Simulation summary

With TM, we obtain for monoclinic HfS₂Se₂Ta [No. 12] (remark: doubtful: it includes the strain energy of another functional's geometry) an E$_f$ of -1.21 eV per atom. With r2SCAN meta-GGA, we obtain for Ti$_2$NbAlB$_8$ [P6/mmm] an intraband plasma frequency of 4.05 eV, an RMS Fermi velocity of 4.88 ×10⁵ m/s, an electrical resistivity times electron MFP of 16.6 ×10⁻¹⁶ Ω m², a min. plasma freq. of 3.61 eV, a maximum plasma energy ħω_p of 4.25 eV and a ρλ product along the best axis of 13.9 ×10⁻¹⁶ Ω m². With anisotropic Eliashberg theory in r²SCAN, we obtain for WC-type vanadium nitride [P$\bar{6}$m2] a superconducting transition temperature from anisotropic Eliashberg theory in r2SCAN, including any correction for spin-orbit coupling of 0.0 K. With DFT (PBEsol), we obtain for HfMnAu$_4$ [C2/m] a magnetic moment of 0.70 μB per atom. With r²SCAN with HSE06 band edges, we obtain for the $\mathrm{C_{O}}$ defect in LSO [P2$_1$/c] (site multiplicity 4, Wyckoff letter e, coordinates 0.29 0.06 0.3) a no. of unpaired electrons for defect charge +4 of 0.00, a no. of unpaired electrons for defect charge +3 of 1, a no. of unpaired electrons for defect charge +2 of 0.00, a no. of unpaired electrons for defect charge 0 of 0.00, a no. of unpaired electrons for defect charge -1 of 1 and a no. of unpaired electrons for defect charge -2 of 0.00. With r2SCAN meta-GGA, we obtain for Y$_2$ScMgO [P4/mmm] a nearest-neighbour bond length d(Sc–O) of 2.22 angstrom, a nearest-neighbour bond length d(Y–O) of 2.44 angstrom and a nearest-neighbour bond length d(Y–Mg) of 3.30 angstrom. With r²SCAN with HSE06 band edges, we obtain for a Ce-for-Cu substitution in TiCu₂Se₃ [C2/m] (site 4i at 0.04 0 0.16, in the growth that favours it most) (remark: further charges may be stable) a formation energy (charge +3, Fermi level at VBM) of 0.91 eV and a formation energy (charge +2, Fermi level at VBM) of 0.83 eV. With r²SCAN with HSE06 band edges, we obtain for the $\mathrm{Cl_{O}}$ defect in CrVO4-type indium phosphate [Cmcm] (8f (0, 0.25, 0.06)) a (1+/0) defect level above the top of the valence band of 3.85 eV and a (1+/0) defect level below the bottom of the conduction band of 0.61 eV. Calculations on the barium indate(100) surface [Pmm2] (top layer In$_2$O$_3$, then Ba$_2$O$_2$, from the bulk band edges) with r2SCAN meta-GGA yield a surface electron affinity χ of 4.17 eV. Calculations on SrCoWO$_6$ [C2] with r²SCAN+U shifted to the HSE06 gap yield a n$_∞$ of 2.22, an electronic dielectric constant of 4.93, a refractive index at 589 nm of 2.35, a birefringence Δn at long wavelengths of 0.249, a birefringence (λ = 589 nm) of 0.326 and a reciprocal dispersive power of 11. Calculations on Sc$_5$S$_2$ [C2/c] with r2SCAN meta-GGA (remark: metallic, and in good metals electrons carry most of the heat) yield a K/G of 2.70, a speed of sound (longitudinal) of 5.80 km s⁻¹, a transverse speed of sound of 2.89 km s⁻¹, a mean sound speed of 3.24 km s⁻¹, a θ$_D$ of 354 K and a minimum phonon thermal conductivity of 0.87 W/(m K). With HSE06 hybrid DFT, we obtain for the $\mathrm{P_{Si}}$-$\mathrm{P_{Si}}$ complex in beta-silicon nitride a binding energy of the complex ($\mathrm{P_{Si}}^{•}$ + $\mathrm{P_{Si}}^{•}$ ⇌ ($\mathrm{P_{Si}}$–$\mathrm{P_{Si}}$)$^{••}$, positive = bound) of -0.70 eV, a binding energy of the complex ($\mathrm{P_{Si}}$′ + $\mathrm{P_{Si}}^{•}$ ⇌ ($\mathrm{P_{Si}}$–$\mathrm{P_{Si}}$)$^{×}$, positive = bound) of 1.56 eV and a binding energy of the complex ($\mathrm{P_{Si}}$′ + $\mathrm{P_{Si}}$′ ⇌ ($\mathrm{P_{Si}}$–$\mathrm{P_{Si}}$)′′, positive = bound) of 0.43 eV.